{"compound": "Cu2NiSn", "space_group": "F-43m", "method": "HSE", "volume of the conventional unit cell (16 atoms) [Å³]": 218.6}
{"compound": "La4C3", "space_group": "No. 220", "method": "HISS", "volume of the conventional unit cell (Z = 4) [Å³]": 614.8}
{"compound": "SnGeTe2", "space_group": "P4mm", "method": "rVV10", "cell volume [Å³]": 127.4, "number of atoms in the cell": 4, "volume per atom [Å³]": 31.86}
{"compound": "NbW3S8", "space_group": "No. 63", "method": "PBE+D3(BJ)", "unit cell volume (Z = 4) [Å³]": 846.4}